{"compound": "MgSiAsP", "space_group": "Cc", "method": "r²SCAN", "formation energy from the elements [eV/atom]": -0.47}
{"compound": "Ga3InO6", "space_group": "Cm", "method": "B3LYP", "formation energy from the elements [eV/atom]": -1.84}
{"compound": "Ga3Y4In", "space_group": "P4/mmm", "method": "HSE06", "remark": "doubtful: it includes the strain energy of another functional's geometry", "formation energy from the elements [eV/atom]": -0.63}
{"compound": "ZrHfSbAs", "space_group": "P63mc", "method": "r²SCAN", "formation energy from the elements [eV/atom]": -1.03}
{"compound": "NpUAc2O8", "space_group": "P-1", "method": "r²SCAN", "formation energy from the elements [eV/atom]": -3.60}
{"compound": "Rh2O3(II)-type aluminum(III) oxide", "experimental value": "Al2O3 (rhombohedral, R-3c): formation enthalpy = -1675.7 kJ/mol (298 K)", "method": "HSE06", "formation energy from the elements [eV/atom]": -3.05}
{"compound": "Al3HfSc5", "space_group": "P63/mcm", "method": "r²SCAN", "formation energy from the elements [eV/atom]": -0.35}
{"compound": "AgNdCl4", "space_group": "C2/c", "method": "r2SCAN+rVV10", "formation energy from the elements [eV/atom]": -2.03}